At the DFT (r2SCAN) level, BaSr$_2$Ag$_6$ (#191) shows an interband ε2 (3 eV) of 5.3 and an interband ε2 (5 eV) of 3.5. According to DFT (r2SCAN), BaCa$_5$Mg$_6$ (#65) has an interband ε2 (3 eV) of 5.7 and an interband ε2 (5 eV) of 2.3. At the DFT (r2SCAN) level, NbCo (#63) shows an interband ε2 (3 eV) of 26 and an interband ε2 (5 eV) of 11. According to DFT (r2SCAN), La2Pt4CuSi3 (P-4m2) has an interband ε2 (0.5 eV) of 60, an interband ε2 (0.75 eV) of 43, an interband ε2 (1 eV) of 27, an interband ε2 (1.25 eV) of 21, an interband ε2 (1.5 eV) of 19 and an interband ε2 (2 eV) of 14. According to DFT (r2SCAN), Ce2CrIrP2O2 (P-4m2) has an interband ε2 (3 eV) of 7.9 and an interband ε2 (5 eV) of 6.6. At the DFT (r2SCAN) level, Cu$_5$Au$_6$Ge (#65) shows an interband ε2 (0.5 eV) of 106, an interband ε2 (0.75 eV) of 65, an interband ε2 (1 eV) of 36, an interband ε2 (1.25 eV) of 20, an interband ε2 (1.5 eV) of 12 and an interband ε2 (2 eV) of 8.5. At the DFT (r2SCAN) level, Sc$_2$Pt$_2$InAl$_3$ (#8) shows an interband ε2 (3 eV) of 12 and an interband ε2 (5 eV) of 9.9. At the DFT (r2SCAN) level, Ni$_{12}$GaSb$_3$ (#123) shows an interband ε2 (3 eV) of 8.9 and an interband ε2 (5 eV) of 8.4. At the r2SCAN+U level, LaCu$_3$Rh$_4$O$_{12}$ (#204) shows an interband ε2 (3 eV) of 8.2 and an interband ε2 (5 eV) of 5.9. At the DFT (r2SCAN) level, HfTiZn (#107) shows an interband ε2 (0.5 eV) of 23, an interband ε2 (0.75 eV) of 19, an interband ε2 (1 eV) of 26, an interband ε2 (1.25 eV) of 22, an interband ε2 (1.5 eV) of 28 and an interband ε2 (2 eV) of 29. According to DFT (r2SCAN), La$_3$Pd$_4$Ga$_4$ (#71) has an interband ε2 (3 eV) of 12 and an interband ε2 (5 eV) of 6.9. At the DFT (r2SCAN) level, Sc$_4$Rh$_2$Pd$_3$ (#164) shows an interband ε2 (0.5 eV) of 67, an interband ε2 (0.75 eV) of 52, an interband ε2 (1 eV) of 40, an interband ε2 (1.25 eV) of 27, an interband ε2 (1.5 eV) of 19 and an interband ε2 (2 eV) of 13. According to DFT (r2SCAN), SrNi$_2$Sb$_2$ (#139) has an interband ε2 (0.5 eV) of 26, an interband ε2 (0.75 eV) of 14, an interband ε2 (1 eV) of 9.7, an interband ε2 (1.25 eV) of 17, an interband ε2 (1.5 eV) of 15 and an interband ε2 (2 eV) of 13. According to DFT (r2SCAN), Ba$_2$Pd$_6$InSi (#166) has an interband ε2 (0.5 eV) of 56, an interband ε2 (0.75 eV) of 44, an interband ε2 (1 eV) of 29, an interband ε2 (1.25 eV) of 30, an interband ε2 (1.5 eV) of 23 and an interband ε2 (2 eV) of 16. According to DFT (r2SCAN), SrLaPt$_4$ (#216) has an interband ε2 (0.5 eV) of 32, an interband ε2 (0.75 eV) of 28, an interband ε2 (1 eV) of 43, an interband ε2 (1.25 eV) of 28, an interband ε2 (1.5 eV) of 25 and an interband ε2 (2 eV) of 22. At the r2SCAN+rVV10 level, Sb(SO$_4$)$_2$ (#164) shows an interband ε2 (3 eV) of 0.20 and an interband ε2 (5 eV) of 2.7. According to DFT (r2SCAN), Ba$_2$Pt$_8$Ge (#38) has an interband ε2 (0.5 eV) of 80, an interband ε2 (0.75 eV) of 49, an interband ε2 (1 eV) of 35, an interband ε2 (1.25 eV) of 31, an interband ε2 (1.5 eV) of 28 and an interband ε2 (2 eV) of 22. According to DFT (r2SCAN), MnPd$_2$As (#225) has an interband ε2 (0.5 eV) of 27, an interband ε2 (0.75 eV) of 25, an interband ε2 (1 eV) of 19, an interband ε2 (1.25 eV) of 15, an interband ε2 (1.5 eV) of 15 and an interband ε2 (2 eV) of 17. At the DFT (r2SCAN) level, ThCd$_2$Sn (#123) shows an interband ε2 (0.5 eV) of 65, an interband ε2 (0.75 eV) of 48, an interband ε2 (1 eV) of 33, an interband ε2 (1.25 eV) of 29, an interband ε2 (1.5 eV) of 28 and an interband ε2 (2 eV) of 15. At the DFT (r2SCAN) level, NiPt5 (P4/mmm) shows an interband ε2 (0.5 eV) of 110, an interband ε2 (0.75 eV) of 67, an interband ε2 (1 eV) of 43, an interband ε2 (1.25 eV) of 35, an interband ε2 (1.5 eV) of 30 and an interband ε2 (2 eV) of 22. At the DFT (r2SCAN) level, BaCa$_2$Zn$_2$Ge$_2$ (#166) shows an interband ε2 (0.5 eV) of 9.8, an interband ε2 (0.75 eV) of 15, an interband ε2 (1 eV) of 17, an interband ε2 (1.25 eV) of 12, an interband ε2 (1.5 eV) of 9.4 and an interband ε2 (2 eV) of 16. At the DFT (r2SCAN) level, Ca$_8$PdAu$_2$ (#12) shows an interband ε2 (0.5 eV) of 73, an interband ε2 (0.75 eV) of 48, an interband ε2 (1 eV) of 29, an interband ε2 (1.25 eV) of 20, an interband ε2 (1.5 eV) of 15 and an interband ε2 (2 eV) of 7.0. At the r2SCAN+rVV10 level, Co$_3$PtTe$_8$ (#12) shows an interband ε2 (3 eV) of 12 and an interband ε2 (5 eV) of 7.2. At the DFT (r2SCAN) level, ErAl$_2$Ge$_2$ (#164) shows an interband ε2 (3 eV) of 19 and an interband ε2 (5 eV) of 12.